Simulation summary

1. SeS in C2, no. 5: r2SCAN+rVV10 volume of the conventional unit cell 1885 Å³, number of formula units Z 36
2. HfTiS4 in C2/m: LDA volume of the conventional unit cell 225.2 Å³, number of atoms in the cell 12